Computed values

Task: estimate the DFT (r2SCAN) result for La2RuRh4B4 in Fmmm.
Answer: Rh 4d electron count per atom (filled states) 8.1, rhodium 4d band centre (filled states only, Fermi level at zero) -3.44 eV, B 2p electron count per atom (filled states) 2.3 and boron 2p band centre (filled states only, Fermi level at zero) -3.87 eV

Task: estimate the DFT (r2SCAN) result for Au3Sn2Ge2 in C2/m (remark: metallic, and in good metals electrons carry most of the heat).
Answer: ratio of bulk to shear moduli (K/G) 4.48, speed of longitudinal sound waves 3.01 km/s, transverse wave speed c_T 1.25 km/s, average speed of sound 1.41 km/s, θ_D 151 K and amorphous limit of the lattice thermal conductivity 0.39 W/m·K

Task: estimate the DFT (r2SCAN) result for F(O)-N(O) in MgO (remark: F_O–N_O(+4) may not be converged).
Answer: trap level E_t − E_v (+4/+2) -1.02 eV

Q: What does DFT (r2SCAN) give for a (301)-oriented surface of YRh2Sn in I4/mmm (remark: perhaps lowered by a distortion)?
A: The surface energy per unit area is 1.33 J/m^2.

Task: estimate the DFT (r2SCAN) result for a (001)-oriented surface of Re2Al in I4/mmm.
Answer: surface energy per unit area 2.89 J/m^2

Q: What does DFT (r2SCAN) give for Y2CuN in Cmcm?
A: The single-crystal elastic constant C44 is 38.2 GPa, the single-crystal elastic constant C55 is 68.5 GPa and the single-crystal elastic constant C66 is 28.9 GPa.

Task: estimate the PET-MAD-S 1.6 (machine-learned potential) result for BaMgAg2Au in Imm2.
Answer: Hill shear modulus 14.70 GPa, isotropic Young's modulus in the Voigt–Reuss–Hill (VRH) scheme 40.03 GPa, Poisson's ratio from the Hill-averaged bulk and shear moduli 0.361, longitudinal acoustic velocity (polycrystalline average) 2.960 km/s, transverse sound velocity v_t of the polycrystalline aggregate 1.380 km/s and Debye temperature from elastic constants 158.8 K

Q: What does r2SCAN+U give for Cs2Mn(SeO4)2·6H2O Tutton's salt?
A: The Cs 5p electron count per atom (filled states) is 6.0, the Cs 5p-band center vs. VBM (occupied states) is -7.13 eV, the Mn 3d electron count per atom (filled states) is 5.2, the Mn 3d-band center vs. VBM (occupied states) is -1.86 eV, the H 1s electron count per atom (filled states) is 0.4 and the H 1s-band center vs. VBM (occupied states) is -8.08 eV.

Q: What does DFT (r2SCAN) give for Y3InC3 in Pmma?
A: The ħω_p is 3.47 eV, the √⟨v_F²⟩ is 5.63 ×10⁵ m/s, the interconnect figure of merit ρλ is 24.2 ×10⁻¹⁶ Ω m², the lowest free-carrier plasma energy is 2.26 eV, the highest plasma frequency ω_p in any direction is 4.02 eV and the best-axis ρλ is 19.6 ×10⁻¹⁶ Ω m².

Q: What does DFT (r2SCAN) give for BaMo2O5(SeO3)2 in Cmc2_1?
A: The E_f is -1.84 eV/atom.

Q: What does DFT (r2SCAN) give for PdZn11In in C2/m?
A: The principal EFG component V_zz at the Pd site is 4.43 ×10²¹ V/m², the Pd-site field-gradient asymmetry parameter is 0.45, the size of the Pd NMR quadrupolar coupling C_Q is 70.6 MHz, the highest ν_NQR(Pd) is 20.4 MHz, the principal EFG component V_zz at the In site is -6.17 ×10²¹ V/m² and the In-site field-gradient asymmetry parameter is 0.58.

Task: estimate the r2SCAN+rVV10 result for ordered TiSe0.5S1.5 in Pm.
Answer: single-crystal elastic constant C11 144 GPa, single-crystal elastic constant C12 31.8 GPa, single-crystal elastic constant C13 10.3 GPa, single-crystal elastic constant C22 138 GPa, single-crystal elastic constant C23 11.6 GPa and single-crystal elastic constant C33 40.2 GPa